{"formula": "(101)-oriented Al2BaGe2 surface", "sg": "I4/mmm, no. 139", "case": "16.1 Å slab", "xc": "LDA", "remark": "doubtful: it includes the strain energy of another functional's geometry", "surface energy per unit area [J/m2]": 0.85}